First-principles data

Formula; Space group; System; experimental value; Theory; Remark; Result
Mg2Ti3O8; P63mc; Nb on Ti's site; -; r2SCAN with HSE06 band edges; further charges may be stable; emission width at 300 K (hole capture at charge 0) 0.65 eV
(001) pyrite-type platinic oxide surface; -; 9.8 Å thick; -; r2SCAN; -; "mean distance to the nearest neighbour 1.967 Å; distance between the film's outermost nuclei 9.113 Å; shortest distance between two atoms 1.883 Å"
MgZr₄(PO₄)₆; Pc; -; -; HSE06; -; computed band gap 6.4 eV
D023 HfAl3; I4/mmm; -; resistivity = 16.8 μΩ cm (293 K); r2SCAN; -; "resistivity at 300 K (a) 9.2 μΩ cm; resistivity at 300 K (c) 19 μΩ cm"
SnMgSe₂; Pmc2₁; -; -; HSE06; doubtful; hole mass (harmonic mean over directions) 0.834 m_e
La₂Pd₄Zn₃Al; P4̄m2; -; -; r2SCAN; -; "interband ε2 (3 eV) 7.5; interband ε2 (5 eV) 4.5"
Mn3Rh; Pm-3m; +0.75% biaxial strain in the (001) plane; -; MACE-MPA-0 (machine-learned potential); -; "energy relative to the unstrained cell 0.747 meV/atom; mean in-plane stress, positive in tension 1.206 GPa"
Na₃RhH₆; Pnma; -; -; r2SCAN; -; static dielectric constant 8
ZrNi4Ge2; P42/mnm; (310) surface, no spin; -; LDA; -; work function 4.6 eV
YPS₄ (yttrium thiophosphate); I4₁/acd; -; -; r2SCAN; -; mean electron effective mass 1.90 m_e
Na2CdGeO4; I-4; -; -; MACE-MPA-0 (machine-learned potential); -; formation energy -1.7 eV/atom
TiPtAu; I4mm; (110) surface, 11.8 Å film; -; LDA; -; density of states within about 0.2 eV of the Fermi level 0.592 states/eV per atom